[PBEsol] HfTiV2N4 (Pmm2), +1.6% uniaxial strain along [001], other dimensions held: N(E) within ~0.2 eV of EF = 0.619 states/eV per atom, strain energy = 3.747 meV per atom, uniaxial stress σ (positive in tension) = 7.953 GPa
[OFR2] Cu8Ag (#148) (remark: doubtful): N(E) within ~0.2 eV of EF = 0.303 states/eV per atom
[PBEsol] NiBaGe2(10-10) surface (#166), film thickness 11.7 Å: N(E) within ~0.2 eV of EF = 0.466 states/eV per atom
[PBEsol+SOC] TaCs2I6 (#164): N(E) within ~0.2 eV of EF = 0.878 states/eV per atom
[optB88-vdW] Ti4W (I4/m): N(E) within ~0.2 eV of EF = 1.629 states/eV per atom
[HSEsol] ZrTiAgIn (P4mm), on the lattice of ZrTiCuIn: N(E) within ~0.2 eV of EF = 0.604 states/eV per atom
[PBEsol] Al2Si (P4/nmm), on the lattice of Mg2Si: N(E) within ~0.2 eV of EF = 0.530 states/eV per atom
[vdW-DF2] ZrGaMg2 (I4/mmm), on the lattice of ZrGaAl2: N(E) within ~0.2 eV of EF = 0.881 states/eV per atom, Fermi velocity averaged over the Fermi surface = 3.732 10⁵ m/s
[r2SCAN] La2RhCd4Ge2 (I4/mmm): N(E) within ~0.2 eV of EF = 0.434 states/eV per atom
[r2SCAN] Pt2TiLaGe2 (#164): N(E) within ~0.2 eV of EF = 0.605 states/eV per atom, free-carrier plasma energy averaged over all directions = 3.350 eV, free-carrier plasma energy in the ab plane = 3.208 eV, unscreened plasma frequency along c = 3.617 eV, product of resistivity and electron mean free path, averaged over directions = 19.01 10⁻¹⁶ Ω m², bulk resistivity × MFP, basal plane = 21.29 10⁻¹⁶ Ω m²
[WC] ReB2-type ruthenium diboride(10-10) surface, film thickness 5.0 Å (remark: doubtful): N(E) within ~0.2 eV of EF = 0.321 states/eV per atom
[LDA (VWN)] Ni2TiSi2 (#139): N(E) within ~0.2 eV of EF = 0.775 states/eV per atom
[PBEsol] CuZnBa (#187): N(E) within ~0.2 eV of EF = 0.630 states/eV per atom, Fermi velocity averaged over the Fermi surface = 5.539 10⁵ m/s, free-carrier plasma energy averaged over all directions = 4.938 eV, free-carrier plasma energy in the ab plane = 5.313 eV, unscreened plasma frequency along c = 4.085 eV, product of resistivity and electron mean free path, averaged over directions = 13.31 10⁻¹⁶ Ω m²
[PBEsol] Cr4Zn2CAs (P-3m1): N(E) within ~0.2 eV of EF = 0.998 states/eV per atom, spin polarization near the Fermi level = 2.92 %, Voigt–Reuss–Hill shear modulus = 93.21 GPa, aggregate Young's modulus Y (VRH) = 237.3 GPa, elastic stiffness c11 = 284.6 GPa, elastic stiffness c12 = 93.40 GPa
[WC] CrRu3 (P63/mmc), (0001) surface, 4.2 Å film: N(E) within ~0.2 eV of EF = 1.148 states/eV per atom
[SCAN] antifluorite potassium hexabromoosmate: N(E) within ~0.2 eV of EF = 0.581 states/eV per atom, spin polarization near the Fermi level = -100 %, maximum local spin moment = 1.427 Bohr magnetons
[HISS] VPd7 (I4/mmm), +1% uniaxial strain along [110]: N(E) within ~0.2 eV of EF = 0.386 states/eV per atom, strain energy = 0.943 meV per atom, uniaxial stress σ (positive in tension) = 1.901 GPa
[LDA] YCu4Al (F-43m): N(E) within ~0.2 eV of EF = 0.148 states/eV per atom
[r2SCAN] Co2NiSi3 (C2/m): N(E) within ~0.2 eV of EF = 0.543 states/eV per atom
[PBEsol] B2 RhAl (Pm-3m), +2% biaxial strain in the (111) plane, other dimensions held: N(E) within ~0.2 eV of EF = 0.332 states/eV per atom, Fermi velocity averaged over the Fermi surface = 5.013 10⁵ m/s, strain energy = 15.49 meV per atom, mean biaxial stress (tension positive) = 8.975 GPa
[LDA] SnCoGe (F-43m): N(E) within ~0.2 eV of EF = 0.539 states/eV per atom, Fermi velocity averaged over the Fermi surface = 5.540 10⁵ m/s
[PBEsol] delta-titanium hydride: N(E) within ~0.2 eV of EF = 0.564 states/eV per atom, Fermi velocity averaged over the Fermi surface = 1.948 10⁵ m/s
[r²SCAN+rVV10] GaLa2Te (#123): N(E) within ~0.2 eV of EF = 0.802 states/eV per atom, Fermi velocity averaged over the Fermi surface = 3.481 10⁵ m/s
[r2SCAN] FeCr3S4 (#121), at the lattice parameters of Cu3FeS4: N(E) within ~0.2 eV of EF = 0.767 states/eV per atom, spin polarization near the Fermi level = 37.88 %, maximum local spin moment = 3.466 Bohr magnetons
[r²SCAN+rVV10] NiTa2S4 (#164), two-dimensional structure, 1 monolayer: N(E) within ~0.2 eV of EF = 0.363 states/eV per atom, spin polarization near the Fermi level = -16.39 %
[HSE06] TiTa2NbC4 (I-4m2), (100) surface, 4.4 Å film (remark: doubtful): N(E) within ~0.2 eV of EF = 0.348 states/eV per atom
[WC] BiHfCa2O6 (#146), uniaxial strain ε = +1% along [1-100]: N(E) within ~0.2 eV of EF = 0.372 states/eV per atom
[HISS] Ga2InBSb4 (#160): N(E) within ~0.2 eV of EF = 0.028 states/eV per atom
[HSE06] niobium nitride (#221), at the lattice parameters of NbO: N(E) within ~0.2 eV of EF = 0.685 states/eV per atom
[LDA] Li2AgSb (Amm2), on the lattice of In2AgSb: N(E) within ~0.2 eV of EF = 0.333 states/eV per atom, Fermi velocity averaged over the Fermi surface = 4.299 10⁵ m/s
[LDA (VWN)] ordered W0.5Mo0.5Pt (#25): N(E) within ~0.2 eV of EF = 0.726 states/eV per atom, Fermi velocity averaged over the Fermi surface = 3.674 10⁵ m/s
[v2-sregTM] Bi4Ni (#125): N(E) within ~0.2 eV of EF = 0.484 states/eV per atom